DFT results

HSE06 run on ordered In₀.₁₂₅Al₀.₈₇₅N (#8) finished: unit cell volume (32 atoms) = 350.4 Å³
PET-OMat-S (machine-learned potential) run on β-quartz SiO₂ finished: unit cell volume (Z = 3) = 126.2 Å³, volume per atom = 14.02 Å³
r2SCAN run on Ti₂Fe₂Co₂GaAl (#115) finished: unit cell volume = 95.52 Å³, number of formula units Z = 1
PBEsol run on Cs₂Rb₂TlBr₅ (#5) finished: unit cell volume = 834.4 Å³, number of formula units Z = 2
HSE06 run on Ta5W2 (C2/m) finished: unit cell volume = 243.1 Å³, number of atoms in the cell = 14
r²SCAN+rVV10 run on Sr₅As₃H (#193) finished: unit cell volume (18 atoms) = 487.3 Å³
revPBE+D3 run on bunsenite (NiO) (remark: D3 may have made this false) finished: unit cell volume (Z = 4) = 72.96 Å³, volume per atom = 9.120 Å³
r2SCAN run on CoNiRhSe4 (Cm) (remark: doubtful: the cells may be in different spin or electronic states, so their differences needn't come from the stated change) finished: unit cell volume (14 atoms) = 238.6 Å³
PET-OMAD-S (machine-learned potential) run on Ta3C2Si (P-3m1) finished: unit cell volume (Z = 1) = 76.70 Å³, volume per atom = 12.78 Å³
LDA run on KMg₂Cd₂P₃ (#166) finished: unit cell volume (hexagonal axes, Z = 3) = 543.7 Å³, volume per atom = 22.66 Å³
r²SCAN+rVV10 run on Co₂GaTaS₆ (#141) finished: unit cell volume = 1392 Å³, number of formula units Z = 8
r²SCAN+U run on CrHfTiO₆ (#102) finished: unit cell volume (18 atoms) = 194.4 Å³, volume per atom = 10.80 Å³
CHGNet 0.3.0 (machine-learned potential) run on rocksalt SnTe (#225) finished: unit cell volume (Z = 4) = 264.2 Å³
SevenNet-l3i5 (machine-learned potential) run on YLu₃W₄N₁₂ (#5) finished: unit cell volume (Z = 2) = 619.6 Å³, volume per atom = 15.49 Å³
r²SCAN+rVV10 run on YRh₂ (#194) finished: unit cell volume = 208.9 Å³, number of formula units Z = 4
PET-OMat-S (machine-learned potential) run on CuHfNS (#166) finished: unit cell volume (hexagonal axes, 24 atoms) = 339.1 Å³